crystal & symmetry & system & method & remark & result \\
\hline
triclinic F$_{22}$TiY$_6$ & P$\bar{1}$ & - & r2SCAN+rVV10 & - & atomization energy per atom 6.10 eV/atom \\
HfSi2O6 & C2/c & - & Boltzmann equation in r2SCAN & - & proportion of the phonon thermal conductivity due to interband tunnelling at 300 K in r2SCAN 3.00 %; κ$_{ph}$ anisotropy ratio (max/min, 300 K, r2SCAN-BTE) 1.60; κ$_{lat}$ along the lowest-conductivity axis (T = 300 K, BTE, r²SCAN) 8.45 W m-1 K-1; r2SCAN average phonon linewidth-to-frequency ratio at 300 K 1.1 %; orientation-averaged phonon thermal conductivity at 300 K from r²SCAN Boltzmann transport calculations 10.44 W m-1 K-1 \\
sinoite (disilicon dinitride oxide) & - & defect pair of a vacancy on the Si sublattice and interstitial H & HSE & v_Si–H_i(-3) may not be converged; shallow levels aren't counted & most negative thermodynamically stable charge state -3 e \\
tetragonal IrV (001) surface & - & Ir-terminated, with V beneath & r²SCAN & - & electron work function 4.7 eV \\
triclinic Hf$_3$O$_{12}$SnSr$_4$ & P$\bar{1}$ & - & r²SCAN & - & incompressibility 167 GPa \\
Ba4Pd2PtO10 & P21/c & - & r²SCAN & - & splitting of the top two valence bands 0.00 eV \\
Rb2MgPu2S6 & C2/m & - & r2SCAN+rVV10 & - & E_above_hull 43 meV/atom; atomization energy per atom 4.38 eV/atom; theoretical density 4.67 g cm⁻³; heat of formation with spin-orbit effects included -1.729 eV/atom \\
Ba2LaAl2Sb4 & C2/m & - & r2SCAN+rVV10 & - & incompressibility 39 GPa \\
In2GaPuI6 & R3 & - & r2SCAN+rVV10 shifted to the HSE06 gap & - & long-wavelength refractive index 2.23; high-frequency dielectric constant 4.98; refractive index at a wavelength of 589 nm 2.46; Δn (long-wavelength limit) 0.068; birefringence Δn at 589 nm 0.125; direct-transition absorption onset at α = 1 × 10⁴ cm⁻¹ 2.11 eV \\
CaAl2O(BO3)2 & R-3c & O vacancy, site 6a at 0 0 0.25 & r2SCAN with HSE06 band edges & further charges may be stable & spectral width of the emission at T = 300 K (e⁻ capture, initial q = +1) 0.84 eV \\
Pd3Cu3Zn2 & Pmmm & - & r²SCAN & - & electric field gradient V$_{zz}$ at Zn 1.58 ×10²¹ V/m²; electric field gradient asymmetry η at the zinc nucleus 0.08; unsigned quadrupole coupling constant (QCC) of Zn 4.65 MHz; highest-frequency Zn NQR line 1.39 MHz \\
monoclinic C$_{15}$H$_{18}$Br$_3$ClO$_3$ & C2 & - & r2SCAN+rVV10 & - & electric field gradient V$_{zz}$ at Cl 34.9 ×10²¹ V/m²; electric field gradient asymmetry η at the chlorine nucleus 0.02; unsigned quadrupole coupling constant (QCC) of Cl 69.0 MHz; highest-frequency Cl NQR line 34.5 MHz \\